| compound | volume of the unit cell [Å³], measured |
|---|---|
| Zr2Zn (MoSi2 type, I4/mmm, 6 atoms per cell) | 122.6 |